{"compound": "TcCd31Te24Se8", "space_group": "Cmm2, #35", "method": "r²SCAN+rVV10", "volume of the conventional unit cell [Å³]": 4212, "number of atoms in the cell": 128, "volume per atom [Å³]": 32.91}
{"compound": "Sn2GeSi4C3", "space_group": "Cm, #8", "method": "r2SCAN", "unit cell volume [Å³]": 309.0, "number of atoms in the cell": 20}
{"compound": "Zn5CuO6", "space_group": "P3m1, #156", "method": "MACE-MPA-0 (machine-learned potential)", "unit-cell volume [Å³]": 147.8, "number of formula units Z": 1}
{"compound": "WSTe", "space_group": "P-6m2", "method": "rVV10", "unit cell volume (12 atoms) [Å³]": 268.3, "volume per atom [Å³]": 22.36}